Computed values

[r2SCAN+rVV10 shifted to the HSE06 gap] Br2S2V (space group C2/m, No. 12): refractive index at 589 nm at 32° to the c axis = 2.47, index of refraction for b-polarized light (589 nm) = 2.67, index of refraction at 11° to the a-axis for a wavelength of 589 nm = 2.76
[SevenNet-l3i5 (machine-learned potential)] Cr2O6Te (space group P4_2/mnm, No. 136), (001) surface, d_slab = 9.1 Å: surface energy σ = 2.0 J m⁻²
[r2SCAN+rVV10] AmBr6Rb2 (space group C2/m, No. 12): n(Rb 4p) per atom summed over filled states = 6.0, VBM-referenced center of mass of the occupied Rb 4p partial DOS = -9.68 eV, n(Am 6d) per atom summed over filled states = 2.2, n(Am 5f) per atom summed over filled states = 6.1, VBM-referenced center of mass of the occupied Am 5f partial DOS = -1.33 eV, n(Br 4p) per atom summed over filled states = 5.4
[PBEsol+SOC] Cu4GaHf (space group F-43m, No. 216): volume per atom = 13 Å³/atom